[r2SCAN+rVV10] Ba₂GaSbO (space group P2₁/m, monoclinic), calculated at 300 K: frequency ω at which the normalized cumulative κ_L of 100 nm grains reaches 50% = 48 1/cm, frequency ω at which the normalized cumulative κ_L of 100 nm grains reaches 90% = 102 1/cm
[r2SCAN] ScHf₂Ta₃C₆ (131) (space group C2/m, monoclinic): surface energy = 1.69 J/m^2
[r2SCAN] BaCdSe₂ (space group P6₃/mmc, hexagonal): min. optical phonon freq. at Γ (imag. as negative) = 38.54 1/cm
[r2SCAN+U] Tl₂CrF₅ (space group P4/mmm, tetragonal): effective mass of electrons in the (001) plane = 5.1 m_e, effective mass of electrons along the crystallographic c axis = 0.57 m_e